{"formula": "NdSe2(100) (P2_1/c)/Mg3P2(100) (Ia-3) stack", "xc": "r²SCAN+rVV10", "separation work [J/m^2]": 0.68, "minimum distance across the interface d_min [Å]": 2.60, "interface dipole potential step ΔV [eV]": 0.83}
{"formula": "amorphous (SnO2)0.642(Ga2O3)0.167(In2O3)0.068(ZnO)0.123", "xc": "r²SCAN+rVV10", "remark": "a learned potential made the glass", "average Born effective charge of Ga [e]": 3.09, "average Born effective charge of In [e]": 3.33, "average Born effective charge of O [e]": -2.07, "average Born effective charge of Sn [e]": 4.05, "average Born effective charge of Zn [e]": 2.25}
{"formula": "TiWCu", "sg": "P4/nmm", "xc": "vdW-DF", "remark": "doubtful: it includes the strain energy of another functional's geometry", "heat of formation [eV atom⁻¹]": -0.1}
{"formula": "LiMo3O4(PO4)3", "sg": "P-1", "xc": "r²SCAN+U", "d ln μ/d ln V of the magnetic moment μ": 0.14, "K [GPa]": 53.6}
{"formula": "BaPdSiGe2", "sg": "I4mm", "case": "+2% biaxial strain in the (100) plane", "xc": "r²SCAN+SOC", "cell volume per atom [A^3/atom]": 22}
{"formula": "Sc5HfN4", "sg": "C2/m", "xc": "r2SCAN", "abs. cross section per particle volume (small sphere in water, 400–700 nm) [μm²/μm³]": 29, "abs. cross section per particle volume (small sphere in water, 700–1350 nm) [μm²/μm³]": 8.7}
{"formula": "Sr(111) on top of ThO2(111)", "xc": "r²SCAN+rVV10 with HSE06 band edges", "Schottky barrier to the conduction band [eV]": 1.02}
{"formula": "Ta3Mo(PO4)6", "sg": "R3", "xc": "HSE06", "calculated minimum vertical gap between the valence and conduction bands [eV]": 2.51}
{"formula": "brannerite CdV2O6", "case": "Cd self-interstitial (Cd_i), at the allowed chemical potentials that minimize its formation energy", "xc": "r²SCAN with HSE06 band edges", "remark": "further charges may be stable", "energy of formation for net charge +2 with the electron chemical potential at the VBM [eV]": -2.01, "energy of formation for net charge +1 with the electron chemical potential at the VBM [eV]": 0.46, "energy of formation for net charge 0 with the electron chemical potential at the VBM [eV]": 3.19}
{"formula": "SrCa2LaPd", "sg": "P4/mmm", "xc": "r2SCAN", "bare Drude plasma energy [eV]": 2.67, "minimum unscreened plasma energy over polarizations [eV]": 2.40, "lowest-energy plasmon [eV]": 10.06, "−ε1/ε2 at 633 nm": 0.67, "solar absorptance αs (opaque) [%]": 40, "light transmittance τv of a 10 nm layer [%]": 42}
{"formula": "Ca2CoRhO6", "sg": "P-1", "xc": "r²SCAN+U", "partial DOS of Ca 3d states at EF per eV and Ca atom": 0.028, "partial DOS of Co 3d states at EF per eV and Co atom": 0.096, "partial DOS of Rh 4d states at EF per eV and Rh atom": 1.02, "partial DOS of O 2p states at EF per eV and O atom": 0.18}
{"formula": "Eu5Sn3H", "sg": "I4/mcm", "xc": "r2SCAN", "mean Eu Bader volume [Å3]": 23.7, "mean Sn Bader volume [Å3]": 46.0, "mean H Bader volume [Å3]": 12.2}
{"formula": "C2H2O4", "sg": "Pbca", "xc": "r²SCAN+rVV10", "density of states effective mass for electrons [m_0]": 2.0, "effective conduction band density of states (300 K) [cm^-3]": 7.3e+19, "gap to the next-higher conduction band [eV]": 0.14, "mh [m_0]": 4.1, "hole density-of-states effective mass [m_0]": 3.9, "NV (300 K) [cm^-3]": 1.9e+20}
{"formula": "BaTi2O5", "sg": "C2", "xc": "r2SCAN", "shear modulus [GPa]": 70.5, "Young modulus [GPa]": 180, "Poisson's ratio": 0.27, "volumetric mass density [g/cm^3]": 5.09, "K [GPa]": 129, "elastic anisotropy index Aᵁ": 0.64, "observed": "density 5.2 g/cm³ (monoclinic, single crystal)"}
{"formula": "In2O3", "sg": "Pbcn", "case": "uniaxial strain ε = -0.75% along [010]", "xc": "PBEsol", "remark": "doubtful", "static k value": 15}
{"formula": "Hg2Zn2S3Te", "sg": "P3m1", "case": "(11-20) surface, 6.1 Å film", "xc": "HISS", "remark": "doubtful: it includes the strain energy of another functional's geometry", "surface energy γ [J/m^2]": 0.2}
{"formula": "Pd9Cu3B5", "sg": "P-62m", "xc": "r2SCAN", "bare Drude plasma energy [eV]": 3.30, "minimum unscreened plasma energy over polarizations [eV]": 2.51, "lowest-energy plasmon [eV]": 19.52, "−ε1/ε2 at 633 nm": 0.14, "solar absorptance αs (opaque) [%]": 40, "light transmittance τv of a 10 nm layer [%]": 24}
{"formula": "AgHg2InSe4", "sg": "I-42m", "case": "-3% biaxial strain parallel to (001), zero out-of-plane strain", "xc": "LDA", "total energy per atom referenced to zero strain [meV atom⁻¹]": 21.31, "average in-plane stress (σxx + σyy)/2 (tensile > 0) [GPa]": -4.323}
{"formula": "BaLaAl2Ge", "sg": "Cmcm", "xc": "r2SCAN", "abs. cross section per particle volume (small sphere in water, 400–700 nm) [μm²/μm³]": 15, "abs. cross section per particle volume (small sphere in water, 700–1350 nm) [μm²/μm³]": 5.9}
{"formula": "Sc2TiAuO", "sg": "P4/mmm", "xc": "r2SCAN", "N(EF) including spin-orbit coupling [per eV per atom]": 0.34}
{"formula": "VRuIrGa", "sg": "F-43m", "xc": "r2SCAN", "bare Drude plasma energy [eV]": 2.36, "lowest-energy plasmon [eV]": 20.61, "solar absorptance αs (opaque) [%]": 46, "light transmittance τv of a 10 nm layer [%]": 12, "avg. Im ε_inter for λ from 800 to 2500 nm": 18}
{"formula": "LiMnScF6", "sg": "P-31c", "xc": "r²SCAN+U", "average electron effective mass [m_0]": 14.00}
{"formula": "Ca2Ga2GeO7", "sg": "P21", "case": "electrons", "xc": "r²SCAN + SOC", "max. power factor/τ (T = 300 K) [×10¹⁰ W/(m K² s)]": 2.6, "max. power factor/τ (T = 600 K) [×10¹⁰ W/(m K² s)]": 7.3, "max. power factor/τ (T = 900 K) [×10¹⁰ W/(m K² s)]": 13}
{"formula": "CoTeO4", "sg": "P2_1/c", "xc": "r²SCAN+U", "square root of the per-axis mean-square displacement (MSD) of Co at 0 K [Å]": 0.040, "square root of the per-axis mean-square displacement (MSD) of Te at 0 K [Å]": 0.027, "square root of the per-axis mean-square displacement (MSD) of O at 0 K [Å]": 0.054}
{"formula": "tetragonal PrVO4", "sg": "I4_1/amd", "xc": "r2SCAN", "minimum V–O interatomic distance [Å]": 1.71, "minimum Pr–O interatomic distance [Å]": 2.44}
{"formula": "ZnSc11W12O48", "sg": "P1", "xc": "r²SCAN+U", "bulk modulus B [GPa]": 210}
{"formula": "ilmenite-type ZnSiO3", "sg": "R-3", "case": "uniaxial strain ε = +3.6% along [0001]", "xc": "rigid-ion Morse (force field)", "total energy per atom referenced to zero strain [meV atom⁻¹]": 12.29, "uniaxial stress (tension positive) [GPa]": 11.86}
{"formula": "CrCoPt2", "sg": "I4/mmm", "xc": "r2SCAN", "absolute value of eQV_zz/h at the cobalt nucleus [MHz]": 43.5}
{"formula": "YMg3Cu2", "sg": "P6_3/mmc", "xc": "r2SCAN", "heat of formation [eV atom⁻¹]": -0.1}
{"formula": "Zr2NbCo2", "sg": "Immm", "case": "+2.4% (001) biaxial strain", "xc": "MACE-MPA-0 (machine-learned potential)", "lowest zone-center optical phonon frequency (negative if imaginary) [cm^-1]": 84.61}
{"formula": "2H-LiTaSe2", "sg": "P6_3/mmc", "xc": "r2SCAN", "first-order pressure coefficient of the electronic gap [meV/GPa]": 5.4, "calculated change in band gap per unit volumetric strain [eV]": -0.40, "calculated derivative of the smallest direct gap with respect to ln V [eV]": -2.64, "K [GPa]": 74.0}
{"formula": "RhPdZnGa", "sg": "P4mm", "xc": "r2SCAN", "abs. cross section per particle volume (small sphere in water, 400–700 nm) [μm²/μm³]": 22, "abs. cross section per particle volume (small sphere in water, 700–1350 nm) [μm²/μm³]": 7.1}